We ran r2SCAN+rVV10 on neutral V(S) (site 1 of 5) in a sheet of Sn4GeS5Se5 (cell size N_atoms = 30) (remark: doubtful) and found that its electron work function is 5.48 eV. We ran r2SCAN meta-GGA on Nb7Mn6(10-11) surface in R-3m, #166 (4.2-Å-thick slab) and found that its electron work function is 4.05 eV. We ran DFT (PBEsol) on the (100) surface of SrPdAuSi2 in I-4m2 (6.5 Å film) and found that its electron work function is 3.90 eV. When a sheet of NbMoTe4 is calculated with DFT (PBEsol), the electron work function is 4.85 eV. When SrPdZnGa2(100) surface in I-4m2, #119 (8.7-Å-thick slab) is calculated with HISS, the electron work function is 3.64 eV. When the (10-10) facet of scandium polonide (ScPo) in P63/mmc, #194 is calculated with r2SCAN meta-GGA, the electron work function is 3.60 eV. When KNaHgGe(100) surface in P21/m, #11 is calculated with r2SCAN+rVV10, the electron work function is 1.94 eV. When the (112) surface of Ti2CrAl5 in P4/mmm is calculated with r2SCAN meta-GGA, the electron work function is 4.46 eV. We ran r2SCAN meta-GGA on HfFeCo(110) surface in Imma, #74 and found that its electron work function is 3.85 eV. When the (11-20) facet of platinum monoboride (PtB) in P-3m1, #164 (7.7-Å-thick slab) is calculated with r2SCAN+SOC, the electron work function is 5.23 eV. We ran DFT (PBEsol) on Ta4NbRe3(104) surface in P4/mmm, #123 and found that its electron work function is 4.76 eV. We ran r2SCAN meta-GGA on VCr3Al2C2(0001) surface in P3m1, #156 (top layer Al, then Cr, C, Cr, Al and Cr) and found that its electron work function is 4.33 eV.